DFT results

Ca2MgSn8 [P4/mmm]; r²SCAN; mean Ca Bader volume 14.4 Å3; mean Mg Bader volume 7.6 Å3; mean Sn Bader volume 32.6 Å3
barium yttrium telluride BaY2Te4 [Pnma, orthorhombic], at a temperature of 600 K; r2SCAN+rVV10; lattice thermal conductivity κ_L in the a direction 0.66 W/(m·K); κ_ph ∥ b 1.4 W/(m·K); lattice thermal conductivity along the c axis 0.78 W/(m·K)
Y-Cu-Zn compound YCu2Zn2 [P4/nmm, tetragonal]; r²SCAN; electronic DOS at the Fermi energy 0.47 per eV per atom
rubidium potassium molybdenum fluoride Rb2KMoF6 [Fm-3m, cubic]; r2SCAN+U; F 2p orbital occupancy per atom 5.7; band center ε_2p − E_VBM of occupied F states -4.17 eV
Ni-Ir-Pt compound Ni4IrPt4 [I4/mmm, tetragonal]; r²SCAN; electric field gradient V_zz at Ni 1.26 ×10²¹ V/m²; magnitude of the Ni quadrupole coupling constant 4.92 MHz; highest NQR transition frequency for Ni 2.55 MHz
ordered Sr0.5Ca0.5S3 [C2, monoclinic], p-type transport; HSE06 + spin-orbit coupling; peak relaxation-time-normalized power factor at 300 K 3.6 ×10¹⁰ W/(m K² s); peak relaxation-time-normalized power factor at 600 K 9.8 ×10¹⁰ W/(m K² s); peak relaxation-time-normalized power factor at 900 K 17 ×10¹⁰ W/(m K² s)
molybdenum dioxydichloride [Cmc2_1, orthorhombic]; an independent-particle absorption spectrum (r2SCAN, shifted to HSE06's gap); calculated blueshift of the optical absorption onset from the electronic band gap 0.06 eV; birefringence Δn at 589 nm 0.407; optical constant n at 589 nm 2.25
Cs2Al2GeSi [P4mm]; r²SCAN; reflectance at 450 nm 48 %; reflectance at 550 nm 39 %; reflectance at 633 nm 36 %; reflectance at 650 nm 36 %
Ti6MnRh5 [Cmmm]; r²SCAN; N_3d(E_F) of Ti in states/(eV·Ti atom) 1.11; N_3d(E_F) of Mn in states/(eV·Mn atom) 0.62; N_4d(E_F) of Rh in states/(eV·Rh atom) 0.69
Sc-Pd-Zn compound Sc3Pd2Zn7 [R-3m, rhombohedral]; r²SCAN; stiffness coefficient c11 160 GPa; stiffness coefficient c12 76.4 GPa; stiffness coefficient c13 69.5 GPa; stiffness coefficient c33 192 GPa; stiffness coefficient c44 34.8 GPa; stiffness coefficient c14 -0.7 GPa
yttrium zirconium nitride Y2ZrN3 [P-3m1, trigonal]; LDA; lowest zone-center optical phonon frequency (negative if imaginary) 138.5 cm-1
C9H14F5PSe [P-1]; r2SCAN+rVV10; electron effective mass along [01−1] 3.8 m_0; electron effective mass along a 19 m_0